HSE06 hybrid DFT run on Al2CuRu3 (P-3m1, trigonal), (10-10) face, film 7.3 angstroms in thickness finished: DOS within ~0.2 eV of E_F = 0.373 states/eV per atom
r²SCAN+U run on Li3Fe2P2O8F2 (P-1, triclinic) finished: volume = 10 Å³/atom
r²SCAN+rVV10 run on MgTe1−xSex (x = 0.889) (F-43m, cubic), randomly mixed alloy finished: ΔE_f = -1.4 eV/atom
HSE12s run on ZnSnBaSb2 (Cc, monoclinic), neutral Sn_{Zn}, 30-site supercell finished: DOS within ~0.4 eV of E_F = 0.183 states/eV per atom
DFT (PBEsol) run on cubic nickel oxide, -0.8% (001) biaxial strain (remark: not the ground state; doubtful) finished: lowest zone-center optical phonon frequency (negative if imaginary) = 313.5 1/cm
r²SCAN with HSE06 band edges run on SnB4O7 (tin tetraborate) (Pmn2_1, orthorhombic), F_{O}, Wyckoff 2a (0, 0.77, 0.34), at the chemical potential limit that most favors the defect finished: formation energy (charge +1, Fermi level at VBM) = -0.83 eV, formation energy (charge 0, Fermi level at VBM) = 3.32 eV, formation energy (charge -1, Fermi level at VBM) = 8.11 eV
r2SCAN meta-GGA run on CuAl6Si2 (P-62m) finished: ε_2^inter(3 eV) = 22, ε_2^inter(5 eV) = 3.8
r²SCAN+U, harmonic run on perovskite terbium manganite (remark: with Born charges and ε∞ in PBEsol+U) finished: highest zone-centre mode frequency (LO/TO splitting included) = 668 1/cm
r2SCAN meta-GGA run on Ag3BiO4 (P-43n) finished: volume-normalised absorption cross-section of a small spherical particle in water over 400–700 nm = 10 μm²/μm³, volume-normalised absorption cross-section of a small spherical particle in water over 700–1350 nm = 13 μm²/μm³
r2SCAN meta-GGA run on Ta4Ti2C3Sb3 (C2/c, monoclinic) finished: PDOS(E_F) of titanium 3d orbitals per eV per atom of Ti = 0.46, PDOS(E_F) of tantalum 5d orbitals per eV per atom of Ta = 0.33, PDOS(E_F) of carbon 2p orbitals per eV per atom of C = 0.066, PDOS(E_F) of antimony 5s orbitals per eV per atom of Sb = 0.018, PDOS(E_F) of antimony 5p orbitals per eV per atom of Sb = 0.16
HSE06 hybrid DFT run on In3Rh2 (P-3m1, trigonal), at 8 gigapascals finished: DOS within ~0.2 eV of E_F = 0.495 states/eV per atom
r2SCAN meta-GGA run on HfNi4Si2 (P42/mnm) finished: unscreened intraband plasma energy = 3.10 eV, minimum unscreened plasma energy over polarizations = 2.97 eV, lowest-energy plasmon = 18.77 eV, Q_LSP (−ε′/ε″) at 633 nm = 0.41, total solar absorptance of an opaque surface = 40 %, luminous transmittance of a 10 nm thick film = 31 %
r²SCAN with HSE06 band edges run on ZnGeAsP (Cc), Li on Zn's site, in the growth that favours it most finished: formation energy (charge 0, Fermi level at VBM) = 1.02 eV, formation energy (charge -1, Fermi level at VBM) = 1.05 eV
r²SCAN+rVV10 run on GaC3N5 (Pm) finished: ΔE_f = -0.1 eV/atom
r²SCAN+rVV10 run on monoclinic As2Te3(001) grown on rhombohedral Bi2Te3(0001) finished: ideal work of separation (W_sep) = 0.293 J/m², closest atomic contact across the interface = 3.36 Å
r2SCAN meta-GGA run on paraelastic neodymium pentaphosphate finished: Bader partial charge averaged over Nd sites = 2.46 e, Bader partial charge averaged over P sites = 3.88 e, Bader partial charge averaged over O sites = -1.56 e